{"formula": "SnGeSi2O8", "sg": "P3m1", "xc": "MACE-MPA-0 (machine-learned potential)", "unit-cell volume [Å³]": 248.3, "number of formula units Z": 1, "volume per atom [Å³]": 20.69}